Computed values

Calculations on rhombohedral PdSnTe2 (R-3m, No. 166) with PBEsol+DMFT yield an electronic heat capacity coefficient of 5.164 mJ/(mol K²).
Calculations on W3CrB4 (Imm2) with PBEsol+DMFT yield an electronic heat capacity coefficient of 10.744 mJ/(mol K²).
Calculations on orthorhombic Sc3CoCu2(010) (Cmmm, No. 65) (6.7 Å thick film) with PBEsol+DMFT yield an electronic heat capacity coefficient of 10.308 mJ/(mol K²).
Calculations on trigonal NiAg4Al5 (P3m1, No. 156) ((0001) plane strained biaxially by -2%) with PBEsol+DMFT yield an electronic heat capacity coefficient of 8.74 mJ/(mol K²).